tetragonal TlCa<sub>2</sub>Sr in I-4, temperature: 300 / PET-OMAD, anharmonic (SCPH), at 300 K (on a structure that the potential relaxed and DFT didn't) / SCPH atomic volume at 300 K using a machine learning interatomic potential 37.41 Å³/atom / vibrational entropy at 300 K by SCPH in a learned potential 191.2 J/(mol K)
orthorhombic InBa<sub>2</sub>O<sub>2</sub>N in Cmc2<sub>1</sub> / a learned potential, harmonic, at constant volume, on a structure that the potential relaxed and DFT didn't / MLIP harmonic C<sub>V</sub>(298 K) 130.8 J/(mol K)
tetragonal Cd<sub>4</sub>NaP<sub>3</sub> in P4/mmm, temperature: 300 / PET-OMAD, anharmonic (SCPH), at 300 K (on a structure that the potential relaxed and DFT didn't) / vibrational entropy at 300 K by SCPH in a learned potential 328.0 J/(mol K)
face-centered cubic rhodium (Rh), at 5 GPa / DFT-PBEsol / coefficient of linear expansion at 300 K averaged over the three principal axes 6.928 ppm/°C / mean Gruneisen parameter ⟨γ⟩ (300 K) 2.227 / isobaric heat capacity at 300 K 24.50 J/(mol K) / entropy at 298.15 K 29.93 J/(mol K) [experiment: Rh (Fm-3m) at ambient pressure: heat capacity = 25.5 J/(mol K) (293 K, listed as c_v), standard entropy = 31.6 J/(mol K) (298.15 K); Rh (close-packed, Fm-3m) at ambient pressure: Grüneisen parameter = 2.3; Rh (fcc, Fm-3m) at ambient pressure: linear thermal expansion coefficient = 8.3 10⁻⁶/K (293 to 373 K)]
monoclinic Be<sub>2</sub>As<sub>2</sub>O<sub>7</sub> in Pm / PBEsol, harmonic / ω<sub>upper</sub>/ω<sub>lower</sub> for the first phonon band gap (PBEsol, 1 if none) 1.03 / ZPE (PBEsol) 90.9 meV atom⁻¹ / S<sub>vib</sub> (298 K, PBEsol) 150 J/(mol K)
rhombohedral AlBAs<sub>2</sub> in R3m / DFT-PBEsol / entropy at 298.15 K 90.40 J/(mol K)
rhombohedral Sb in R-3m, at 2 GPa / PET-OMAD-S (machine-learned potential) / lowest zone-centre optic mode frequency (negative when imaginary) 82.19 cm^-1 / coefficient of linear expansion at 300 K averaged over the three principal axes 7.220 ppm/°C / mean Gruneisen parameter ⟨γ⟩ (300 K) 0.807 / isobaric heat capacity at 300 K 24.49 J/(mol K) / entropy at 298.15 K 43.73 J/(mol K) [experiment: Sb (R-3m) at ambient pressure: linear thermal expansion coefficient = 11.4 10⁻⁶/K, Grüneisen parameter = 0.86 (at normal volume (V/V0 = 1)); Sb (metal, R-3m) at ambient pressure: standard entropy = 45.69 J/(mol K) (298 K); Sb (rhombohedral, R-3m) at ambient pressure: heat capacity = 25.6 J/(mol K) (298 K)]
CsCl-type PdMg / DFT (LDA) / coefficient of linear expansion at 300 K averaged over the three principal axes 14.03 ppm/°C / mean Gruneisen parameter ⟨γ⟩ (300 K) 1.919 / isobaric heat capacity at 300 K 47.66 J/(mol K) / entropy at 298.15 K 62.92 J/(mol K)
IrSbAs in P21/c / PBEsol, harmonic / ω<sub>upper</sub>/ω<sub>lower</sub> for the first phonon band gap (PBEsol, 1 if none) 1.06 / ZPE (PBEsol) 32.5 meV atom⁻¹ / S<sub>vib</sub> (298 K, PBEsol) 95.4 J/(mol K)
tetragonal AgPrSb<sub>2</sub> in P4/nmm / a learned potential, quasi-harmonic to first order, at constant pressure, on a structure that the potential relaxed and DFT didn't / MLIP-predicted specific heat at constant pressure at 300 K 99.2 J/(mol K)
RbNaSiO3 in P21 / a learned potential, harmonic, on a structure that the potential relaxed and DFT didn't / first phononic band gap edge ratio from a machine-learned interatomic potential (upper/lower, 1 when there is no gap) 1.07 / MLIP zero-point energy E<sub>ZPE</sub> 70.6 meV atom⁻¹ / vibrational entropy at 298 K from a machine-learning potential 139.2 J/(mol K)
triclinic FeNi<sub>3</sub>Li<sub>4</sub>O<sub>8</sub> in P-1 / r2SCAN+U, harmonic, at constant volume / phonon heat capacity at 298 K in the harmonic approximation (r2SCAN+U) 302 J/(mol K)
half-Heusler PdYSb / r2SCAN, quasi-harmonic to first order, at constant pressure, with the electrons' part, if any / r2SCAN isobaric heat capacity at 300 K 73.5 J/(mol K)
zinc-blende beryllium telluride (BeTe) / PET-OMAD-S (machine-learned potential) / coefficient of linear expansion at 300 K averaged over the three principal axes 6.987 ppm/°C / mean Gruneisen parameter ⟨γ⟩ (300 K) 0.794 / isobaric heat capacity at 300 K 41.26 J/(mol K) / entropy at 298.15 K 53.12 J/(mol K) [experiment: linear thermal expansion coefficient = 7.66 10⁻⁶/K (zinc blende, 300 K)]
monoclinic GeIrSe in P2<sub>1</sub>/c, element: Ge / r2SCAN+rVV10, harmonic, at constant volume / r2SCAN harmonic phonon heat capacity at 298 K 69.3 J/(mol K)
cubic TcNa<sub>2</sub>O<sub>4</sub> in Fd-3m, double counting: following, kelvin: 600 / PBEsol+DMFT at 600 K / relative DMFT spectral weight of the magnetic ions at the poorer gap edge (taken as 0 for no gap or a gap set by a wide band) 0.0 % / electronic heat capacity coefficient by DMFT 36.4 mJ/(mol K²)
cubic Y<sub>4</sub>SbP<sub>3</sub> in Pm-3m / PET-OMAD-S (machine-learned potential) / coefficient of linear expansion at 300 K averaged over the three principal axes 8.400 ppm/°C / mean Gruneisen parameter ⟨γ⟩ (300 K) 1.345 / isobaric heat capacity at 300 K 188.72 J/(mol K) / entropy at 298.15 K 255.84 J/(mol K)
tetragonal Sr<sub>2</sub>TeSe in P4/mmm / DFT-PBE / coefficient of linear expansion at 300 K averaged over the three principal axes 17.67 ppm/°C / mean Gruneisen parameter ⟨γ⟩ (300 K) 1.630 / isobaric heat capacity at 300 K 100.28 J/(mol K) / entropy at 298.15 K 181.08 J/(mol K)
tetragonal silane (SiH<sub>4</sub>) in I-42m / r2SCAN+D4, harmonic / upper edge divided by lower edge of the lowest-frequency gap in the r2SCAN phonon spectrum (set to 1 without a gap) 1.32 / zero-point energy (r2SCAN) 178.1 meV atom⁻¹ / DFT (r2SCAN) vibrational entropy at T = 298 K 85.0 J/(mol K) / r2SCAN harmonic phonon heat capacity at 298 K 58.0 J/(mol K)
rhombohedral CdCaC<sub>2</sub>O<sub>6</sub> in R-3 / DFT-PBEsol / lowest zone-centre optic mode frequency (negative when imaginary) 93.56 cm^-1 / coefficient of linear expansion at 300 K averaged over the three principal axes 7.574 ppm/°C / mean Gruneisen parameter ⟨γ⟩ (300 K) 0.853 / isobaric heat capacity at 300 K 162.7 J/(mol K) / entropy at 298.15 K 189.5 J/(mol K)
NbN in I41md / DFT-PBEsol / entropy at 298.15 K 28.32 J/(mol K) [experiment: NbN (phase not stated): standard entropy = 34.5 J/(mol K) (298 K)]
orthorhombic lithium metaborate (LiBO<sub>2</sub>) in Pna2<sub>1</sub> / a learned potential, harmonic, on a structure that the potential relaxed and DFT didn't / first phononic band gap edge ratio from a machine-learned interatomic potential (upper/lower, 1 when there is no gap) 1 / MLIP zero-point energy E<sub>ZPE</sub> 117.2 meV atom⁻¹ / vibrational entropy at 298 K from a machine-learning potential 32.8 J/(mol K) [experiment: LiBO2 (monoclinic, P21/c): standard entropy = 51.7 J/(mol K) (298 K)]
Zr5Al4 in P63/mcm / PET-MAD corrected by r2SCAN, by thermodynamic integration / heat of fusion by a potential corrected by DFT 189.0 kJ/mol / volume change on melting (DFT-corrected potential) 2.9 % / T<sub>m</sub> 1770 K
tetragonal BiCa<sub>2</sub> in I4/mmm / DFT-PBEsol / entropy at 298.15 K 127.17 J/(mol K)